Simulation summary

crystal, symmetry, functional, result
SrBaGe, F4̄3m, PBEsol, conventional cell volume (12 atoms) 466.6 Å³
CrAg₃Li₅O₆, P6₃cm, PBE+U, conventional cell volume (Z = 2) 355.2 Å³
TiSi₂, I4/mmm, rev-vdW-DF2, conventional cell volume 85.50 Å³; number of atoms in the cell 6; volume per atom 14.25 Å³
FeMgRb₂F₆, R3̄m, PBE+U, "conventional cell volume (hexagonal axes, Z = 6) 936.6 Å³"
FeTi₄, I4/m, r2SCAN+rVV10, conventional cell volume (10 atoms) 152.0 Å³
CrCuO₄, Cmcm, r2SCAN+U, conventional cell volume (24 atoms) 278.9 Å³
hexagonal close-packed Tc, -, r2SCAN+D3, conventional cell volume 28.10 Å³; number of atoms in the cell 2; volume per atom 14.05 Å³
Al₄ScN₅, Imm2, PET-OMAD-S (machine-learned potential), conventional cell volume 223.4 Å³; number of formula units Z 2
Ni₈PdCo₃, C2/m, PBEsol, conventional cell volume 259.0 Å³; number of formula units Z 2
CoRuSc₂, P4/mmm, SevenNet-0 (machine-learned potential), conventional cell volume 63.98 Å³; number of formula units Z 1
β-Ti, -, PBEsol, conventional cell volume 33.07 Å³; number of atoms in the cell 2
AlGaP₂, C2/m, r2SCAN+D3(BJ), conventional cell volume 327.1 Å³; number of formula units Z 4
Ga₂NiY₆, Immm, r2SCAN, conventional cell volume (36 atoms) 936.0 Å³
Zr2PdSi2, Immm, LDA, conventional cell volume (Z = 2) 163.0 Å³; volume per atom 16.30 Å³
GeTiCSn, P3m1, r2SCAN, conventional cell volume (Z = 1) 74.34 Å³; volume per atom 18.59 Å³
CoZrSi, Pnma, r2SCAN, conventional cell volume (12 atoms) 177.2 Å³; volume per atom 14.77 Å³
Zr₂BAs, Cmcm, r2SCAN, conventional cell volume (16 atoms) 270.8 Å³; volume per atom 16.93 Å³
Sc2GeSb2Te7, P-3m1, r2SCAN+rVV10, conventional cell volume (12 atoms) 369.4 Å³
Y2Zn3Si, P6/mmm, r2SCAN+rVV10, conventional cell volume 234.1 Å³; number of formula units Z 2
InB₃N₄, P6̄m2, PBE+D3(BJ), conventional cell volume (Z = 1) 96.72 Å³; volume per atom 12.09 Å³
LiP₅, Pna2₁, MACE-MPA-0 (machine-learned potential), conventional cell volume 455.7 Å³; number of atoms in the cell 24
NbTaK₂O₄, P6̄m2, r2SCAN, conventional cell volume (8 atoms) 100.6 Å³
CaC₄O₄, I4₁/amd, r2SCAN, conventional cell volume (Z = 4) 486.0 Å³
AlRu₂Nb, P4/mmm, PBE, conventional cell volume (Z = 1) 59.22 Å³